Computed values

triclinic Cr1 Na4 O4 (space group P-1); r²SCAN with spin–orbit coupling; spin magnetization μ₀M: 0.19 T
tetragonal Fe3 Nb1 Ta2 (space group P4/mmm); r²SCAN with spin–orbit coupling; spin magnetization μ₀M: 0.41 T
C14 MgCo2 (space group P63/mmc); r²SCAN with spin–orbit coupling; spin magnetization μ₀M: 0.95 T
hexagonal Co1 Fe3 Mo2 (space group P63/mmc); r²SCAN with spin–orbit coupling; spin magnetization μ₀M: 1.48 T
Nb2CrIr9 (space group P4/mmm); r²SCAN with spin–orbit coupling; spin magnetization μ₀M: 0.10 T